Calculated properties

We ran r2SCAN with HSE06 band edges on Al_Sn in Tb3CuSnS7 in P63 (remark: further charges may be stable) and found that its number of unpaired electrons (q = 0) is 1 and its number of unpaired electrons (q = -1) is 0.00. We ran r2SCAN+rVV10 with HSE06 band edges on Si_Sb in K2AgSbS4 in Pnn2 (remark: further charges may be stable) and found that its number of unpaired electrons (q = 0) is 1 and its number of unpaired electrons (q = -1) is 0.00. When Mo_Nb in Nb2O2(SO4)3 in Pna21 (4a site at (0.06, 0.12, 0)) is calculated with r2SCAN with HSE06 band edges (remark: Its formation energy is below zero at every Fermi level, so either the crystal takes up this defect in bulk, or a competing phase that would limit it isn't listed), the number of unpaired electrons (q = +1) is 0.00 and the number of unpaired electrons (q = 0) is 1. We ran r2SCAN with HSE06 band edges on Co_Si in 3C-silicon carbide in F-43m and found that its number of unpaired electrons (q = +1) is 0.00, its number of unpaired electrons (q = 0) is 1 and its number of unpaired electrons (q = -1) is 2. We ran r2SCAN with HSE06 band edges on V_O in CaSc2TiO6 in R3 (9b site (0.08, 0.71, 0.28)) (remark: further charges may be stable) and found that its number of unpaired electrons (q = +2) is 0.00, its number of unpaired electrons (q = +1) is 1 and its number of unpaired electrons (q = 0) is 0.00. We ran r2SCAN with HSE06 band edges on interstitial La in La3Cu3Sb4 in I-43d (remark: further charges may be stable) and found that its number of unpaired electrons (q = +4) is 1. We ran r2SCAN with HSE06 band edges on K on Ba's site in BaGeTeO6 in P312 and found that its number of unpaired electrons (q = +1) is 0.00, its number of unpaired electrons (q = 0) is 1 and its number of unpaired electrons (q = -1) is 0.00. When C_O in Lu3B5O12 in Pmna (at (x, y, z) = (0.25, 0.66, 0.25), Wyckoff 4g) is calculated with r2SCAN with HSE06 band edges (remark: further charges may be stable), the number of unpaired electrons (q = +4) is 0.00, the number of unpaired electrons (q = +2) is 0.00, the number of unpaired electrons (q = +1) is 1, the number of unpaired electrons (q = 0) is 0.00, the number of unpaired electrons (q = -1) is 1 and the number of unpaired electrons (q = -2) is 0.00. We ran r2SCAN with HSE06 band edges on V_S in copper zinc silicon sulfide in Pmn21 (4b site (0.24, 0.83, 0.87)) (remark: further charges may be stable) and found that its number of unpaired electrons (q = +2) is 0.00, its number of unpaired electrons (q = 0) is 0.00, its number of unpaired electrons (q = -1) is 1 and its number of unpaired electrons (q = -2) is 0.00. We ran r2SCAN with HSE06 band edges on Mo_i in tetragonal PTO (remark: further charges may be stable) and found that its number of unpaired electrons (q = +6) is 0.00, its number of unpaired electrons (q = +5) is 1 and its number of unpaired electrons (q = +2) is 4. When O vacancy in BaBi2B4O10 in P21/c (site 4e at 0.44 0.12 0.41) is calculated with r2SCAN with HSE06 band edges (remark: further charges may be stable), the number of unpaired electrons (q = +2) is 0.00, the number of unpaired electrons (q = +1) is 1 and the number of unpaired electrons (q = 0) is 0.00. We ran r2SCAN with HSE06 band edges on Li on Mg's site in MgSnN2 in I-42d and found that its number of unpaired electrons (q = +2) is 1, its number of unpaired electrons (q = +1) is 0.00, its number of unpaired electrons (q = 0) is 1 and its number of unpaired electrons (q = -1) is 0.00. When Cl on S's site in BaS3 in P-421m (site 4e at 0.18 0.68 0.48) is calculated with r2SCAN+rVV10 with HSE06 band edges, the number of unpaired electrons (q = +1) is 0.00, the number of unpaired electrons (q = 0) is 1 and the number of unpaired electrons (q = -1) is 0.00. We ran r2SCAN+rVV10 with HSE06 band edges on F_S in ordered MgTe0.5S0.5 in P3m1 and found that its number of unpaired electrons (q = +1) is 0.00, its number of unpaired electrons (q = 0) is 1 and its number of unpaired electrons (q = -1) is 0.00. We ran r2SCAN with HSE06 band edges on Cl_O in Nb2P4O15 in P21 (2a site at (0.16, 0.21, 0.32)) (remark: further charges may be stable) and found that its number of unpaired electrons (q = +1) is 0.00 and its number of unpaired electrons (q = 0) is 1.